Calculated properties

beryllium cadmium zinc sulfide (BeCdZn₂S₄) [P3m1], neutral cadmium vacancy, vs. pure elements, 32 atoms/cell by DFT (PBEsol) -> defect formation energy 2.91 eV
GeSiCSn [Pm], neutral silicon self-interstitial, vs. pure elements, 24 atoms/cell by vdW-DF-cx (remark: doubtful: it includes the strain energy of another functional's geometry) -> defect formation energy 4.05 eV
beta-sodium manganese dioxide, neutral oxygen vacancy, under oxygen-rich conditions by r²SCAN+U -> defect formation energy 4.24 eV
lithium silver tantalum oxide (LiAgTa₂O₆) [R3], neutral tantalum vacancy (site 1 of 2), vs. pure elements, 40 atoms/cell by DFT (PBEsol) -> defect formation energy 12.80 eV
IrCoNiSi6 [Imm2], neutral Si vacancy (next to 1 Co, 1 Ir, 2 Ni and 6 Si), 36-atom cell, from the pure elements by revPBE (remark: doubtful: it includes the strain energy of another functional's geometry) -> defect formation energy 1.64 eV
Ti3Zn3N [Fd-3m], neutral Ti vacancy, 28-atom cell, from the pure elements by PET-MAD-S 1.6 (machine-learned potential) -> defect formation energy 3.45 eV
K₆Si₂O₇ [P2₁/c], neutral oxygen vacancy (site 2 of 4), vs. pure elements, 30 atoms/cell by DFT (PBE) -> defect formation energy 5.61 eV
SnGeSeTe [R3m], neutral Te vacancy, 28-atom cell, from the pure elements by MACE-MPA-0 (machine-learned potential) -> defect formation energy 1.49 eV